RbLi6SbO6 in R-3m / r2SCAN meta-GGA / E above hull 0.0 meV per atom / cohesion energy 4.14 eV/atom / ρ_calc 4.02 g/cm3 / heat of formation with spin-orbit effects included -2.005 eV/atom
Ti5Sn2Sb in Pbam, no. 55 / r2SCAN meta-GGA / Curie–Weiss temperature 58 K
Be2CoAl3O8 in P21/c, no spin / r2SCAN+U / ρ_calc 4.17 g/cm3
TiNi6In in P4/mmm, no. 123 / r2SCAN meta-GGA / Ti atomic magnetic moment μ(Ti) -0.08 μB